First-principles data

DFT (PBEsol) predicts that Zn₄YSr₃ [P4/mmm] has a unit-cell volume (Z = 1) of 209.3 Å³ and a volume per atom of 26.16 Å³.
PET-OMat-S (machine-learned potential) predicts that BaGa2As2 [R-3m] has a volume of the unit cell (hexagonal axes) of 404.3 Å³ and a number of formula units Z of 3.